DFT results

Within r2SCAN meta-GGA, tetragonal Al5Ga3Sr2 (space group P-4m2) is found to have an interband part of Im ε(ω) at a photon energy of 0.5 eV of 30, an interband part of Im ε(ω) at a photon energy of 0.75 eV of 18, an interband part of Im ε(ω) at a photon energy of 1 eV of 19, an interband part of Im ε(ω) at a photon energy of 1.25 eV of 20, an interband part of Im ε(ω) at a photon energy of 1.5 eV of 23 and an interband part of Im ε(ω) at a photon energy of 2 eV of 33.
V3Ir2Pt (space group P4/mmm) was studied in r2SCAN meta-GGA, where its vanadium 3d occupation number per atom equals 3.9, its centre of gravity of the occupied V 3d states with respect to the Fermi energy equals -2.02 eV, its iridium 5d occupation number per atom equals 7.9, its centre of gravity of the occupied Ir 5d states with respect to the Fermi energy equals -3.59 eV, its platinum 5d occupation number per atom equals 8.9 and its centre of gravity of the occupied Pt 5d states with respect to the Fermi energy equals -4.27 eV.